Calculations on tetragonal TiH2 with PET-OMAD-S (machine-learned potential) yield a lowest zone-centre optic mode frequency (negative when imaginary) of 1163 cm-1.